DFT results

compound; space group; method; remark; result
ReFePt2; I4/mmm; r2SCAN; the magnetic order is undecided; "largest atomic moment 3.03 μB; magnetisation 0.54 T; size of the spin polarisation at Fermi level 11 %; lead of parallel spins over the best other order 7 meV per magnetic atom"
SrLaFe3O7; P21; HSE06; -; "largest atomic moment 3.74 μB; magnetisation 0.00 T; lead of parallel spins over the best other order -162 meV per magnetic atom"
ZrCo₃B₂; P6/mmm; r2SCAN; -; "largest atomic moment 0.06 μB; magnetisation 0.03 T; size of the spin polarisation at Fermi level 16 %"
TiIn₇Ga₈Sb₁₆; I4̄2m; r²SCAN+rVV10; the magnetic order is undecided; "largest atomic moment 0.89 μB; magnetisation 0.01 T; lead of parallel spins over the best other order 0.0 meV per magnetic atom"
Li₃O₂; P6₃/mmc; r2SCAN; the magnetic order is undecided; "largest atomic moment 0.46 μB; magnetisation 0.25 T; size of the spin polarisation at Fermi level 100 %; lead of parallel spins over the best other order 3 meV per magnetic atom"
Bi₂NiO₅; P2₁/c; r²SCAN+U+rVV10; -; "largest atomic moment 1.67 μB; magnetisation 0.00 T; lead of parallel spins over the best other order -13 meV per magnetic atom"
Sc3Pt2; I4/mmm; r²SCAN+rVV10; -; "largest atomic moment 0.38 μB; magnetisation 0.18 T; size of the spin polarisation at Fermi level 20 %; lead of parallel spins over the best other order 17 meV per magnetic atom"
MnAl₅; P6̄2m; r2SCAN; -; "largest atomic moment 2.89 μB; magnetisation 0.00 T; size of the spin polarisation at Fermi level 0.00 %; lead of parallel spins over the best other order -199 meV per magnetic atom"